Simulation summary

| formula | symmetry | method | result |
|---|---|---|---|
| CoPt<sub>4</sub>Cu | P4/mmm | DFT (r2SCAN) | average Bader charge of Co 0.64 e; average Bader charge of Pt -0.26 e; average Bader charge of Cu 0.41 e |
| BaAuAs | P6<sub>3</sub>/mmc | r2SCAN+rVV10 | average Bader charge of Ba 1.37 e; average Bader charge of Au -0.62 e; average Bader charge of As -0.74 e |
| Ba3Zn4Sn4 | Immm | DFT (r2SCAN) | average Bader charge of Ba 1.25 e; average Bader charge of Zn -0.16 e; average Bader charge of Sn -0.78 e |
| BaSrAuN | Cmcm | r2SCAN+rVV10 | average Bader charge of Ba 1.30 e; average Bader charge of Sr 1.37 e; average Bader charge of Au -0.81 e; average Bader charge of N -1.86 e |